SrSc5In3 [P63/mcm] was studied in DFT-r2SCAN, where its mean Bader effective charge QB of Sr equals 1.08 e, its mean Bader effective charge QB of Sc equals 1.23 e and its mean Bader effective charge QB of In equals -2.41 e.
Pa2SI8 [C2/m] was studied in r2SCAN+rVV10, where its mean Bader effective charge QB of Pa equals 2.17 e, its mean Bader effective charge QB of S equals -0.92 e and its mean Bader effective charge QB of I equals -0.43 e.
Within DFT-r2SCAN, LaNiB4 [I4/mmm] is found to have a mean Bader effective charge QB of La of 1.66 e, a mean Bader effective charge QB of Ni of -0.06 e and a mean Bader effective charge QB of B of -0.40 e.
Within DFT-r2SCAN, NaPbP3O9 [P-1] is found to have a mean Bader effective charge QB of Na of 0.90 e, a mean Bader effective charge QB of Pb of 1.59 e, a mean Bader effective charge QB of P of 3.87 e and a mean Bader effective charge QB of O of -1.57 e.
NHS2O4F2 [P21] was studied in r2SCAN+rVV10, where its mean Bader effective charge QB of N equals -1.60 e, its mean Bader effective charge QB of H equals 0.56 e, its mean Bader effective charge QB of S equals 3.92 e, its mean Bader effective charge QB of O equals -1.34 e and its mean Bader effective charge QB of F equals -0.71 e.
Within DFT-r2SCAN, Fe2CrAl [P4/mmm] is found to have a mean Bader effective charge QB of Fe of -0.86 e, a mean Bader effective charge QB of Cr of 0.39 e and a mean Bader effective charge QB of Al of 1.33 e.
Within DFT-r2SCAN, Ag7Zn5In [Imm2] is found to have a mean Bader effective charge QB of Ag of -0.18 e, a mean Bader effective charge QB of Zn of 0.18 e and a mean Bader effective charge QB of In of 0.37 e.
Within DFT-r2SCAN, LaYRu2Zn [Imm2] is found to have a mean Bader effective charge QB of La of 1.20 e, a mean Bader effective charge QB of Y of 1.57 e, a mean Bader effective charge QB of Ru of -1.27 e and a mean Bader effective charge QB of Zn of -0.22 e.
Ag7SnTe6 [R3] was studied in r2SCAN+rVV10, where its mean Bader effective charge QB of Ag equals 0.15 e, its mean Bader effective charge QB of Sn equals 0.81 e and its mean Bader effective charge QB of Te equals -0.32 e.
C20H15BrN2OS [P-1] was studied in r2SCAN+rVV10, where its mean Bader effective charge QB of C equals 0.12 e, its mean Bader effective charge QB of H equals 0.10 e, its mean Bader effective charge QB of O equals -1.21 e, its mean Bader effective charge QB of N equals -1.30 e, its mean Bader effective charge QB of S equals 0.03 e and its mean Bader effective charge QB of Br equals -0.07 e.
CaMgAu4 [P6/mmm] was studied in DFT-r2SCAN, where its mean Bader effective charge QB of Ca equals 1.48 e, its mean Bader effective charge QB of Mg equals 1.61 e and its mean Bader effective charge QB of Au equals -0.77 e.
Mg5RhAg4 [P4/mmm] was studied in DFT-r2SCAN, where its mean Bader effective charge QB of Mg equals 1.56 e, its mean Bader effective charge QB of Rh equals -1.98 e and its mean Bader effective charge QB of Ag equals -1.45 e.
Within DFT-r2SCAN, NdCo2P2 [I4/mmm] is found to have a mean Bader effective charge QB of Nd of 1.58 e, a mean Bader effective charge QB of Co of 0.05 e and a mean Bader effective charge QB of P of -0.84 e.
YNb(PO4)2(SO4) [Cc] was studied in DFT-r2SCAN, where its mean Bader effective charge QB of Y equals 2.39 e, its mean Bader effective charge QB of Nb equals 2.99 e, its mean Bader effective charge QB of P equals 3.90 e, its mean Bader effective charge QB of S equals 4.16 e and its mean Bader effective charge QB of O equals -1.45 e.
CdNpTiO6 [P-31c] was studied in r2SCAN+U, where its mean Bader effective charge QB of Cd equals 1.44 e, its mean Bader effective charge QB of Np equals 2.82 e, its mean Bader effective charge QB of Ti equals 2.35 e and its mean Bader effective charge QB of O equals -1.10 e.
Within r2SCAN+rVV10, Sr2Rh3Bi4 [Fmmm] is found to have a mean Bader effective charge QB of Sr of 1.39 e, a mean Bader effective charge QB of Rh of -0.67 e and a mean Bader effective charge QB of Bi of -0.19 e.